Calculated properties

Q: What does PET-MAD-S 1.6 (machine-learned potential) give for orthorhombic Al2InN3 (Imm2, No. 44) (+3.6% biaxial strain in the (001) plane, other dimensions held)?
A: The strain-induced change in total energy is 37.14 meV atom⁻¹ and the average in-plane stress (tensile positive) is 12.90 GPa.

Q: What does PET-OMat-S (machine-learned potential) give for L10 PtV (+2% biaxial strain in the (001) plane)?
A: The strain-induced change in total energy is 13.23 meV atom⁻¹ and the average in-plane stress (tensile positive) is 7.231 GPa.

Q: What does r2SCAN meta-GGA give for tetragonal CoPt3 (P4/mmm, No. 123)?
A: The maximum ρλ over the transport axes is 9.66 ×10⁻¹⁶ Ω m² and the charge-current spin polarization Pj is 14 %.

Q: What does r2SCAN meta-GGA give for hexagonal LaSn3Ti (P6_3/mmc, No. 194)?
A: The magnitude of CQ(Ti) is 21.8 MHz, the max. NQR freq. (Ti) is 4.68 MHz, the EFG Vzz (Sn) is 5.61 ×10²¹ V/m² and the (Vxx − Vyy)/Vzz at the Sn site is 0.91.

Q: What does r2SCAN meta-GGA give for rhombohedral Au6Ga3Sr2 (R-3c, No. 167)?
A: The imaginary part of the dielectric constant due to interband transitions at 0.5 eV is 70, the imaginary part of the dielectric constant due to interband transitions at 0.75 eV is 76, the imaginary part of the dielectric constant due to interband transitions at 1 eV is 57, the imaginary part of the dielectric constant due to interband transitions at 1.25 eV is 37, the imaginary part of the dielectric constant due to interband transitions at 1.5 eV is 24 and the imaginary part of the dielectric constant due to interband transitions at 2 eV is 19.

Task: estimate the r2SCAN meta-GGA result for monoclinic B2EuO4 (P2_1/c, No. 14).
Answer: largest site-resolved magnetic moment 6.77 Bohr magnetons, saturation magnetic polarisation Js 1.16 T and energy gain of the FM state over the most stable alternative spin configuration 1 meV per magnetic atom

Q: What does r²SCAN+rVV10 with HSE06 band edges give for the hexagonal magnesium(10-11)/tetragonal scandium phosphate (100) interface (remark: this method failed a lab check: a barrier's change between two metals on one substrate)?
A: The n-type Schottky barrier height is 1.29 eV and the p-type Schottky barrier height is 5.42 eV.

Q: What does r2SCAN meta-GGA give for Mg2Hg2Se3Te (P3m1) (+2% biaxial strain in the (0001) plane)?
A: The strain perpendicular to the (0001) plane is -1.640 %.